r2SCAN+rVV10 run on rhombohedral Pb3EuCl8 (R-3m) finished: relative mass loss Δm/m0 for the first Cl2 release step = 20.1 %